Computed values

Q: What does r²SCAN give for MgRu₂Al₁₀ (#63)?
A: The energy above the convex hull is 9 meV/atom, the cohesive energy E_c is 4.23 eV atom⁻¹, the DOS at E_F is 0.25 per eV per atom, the unenhanced Sommerfeld coefficient γ is 7.7 mJ/(mol K²) and the ρ_calc is 3.99 g/cm3.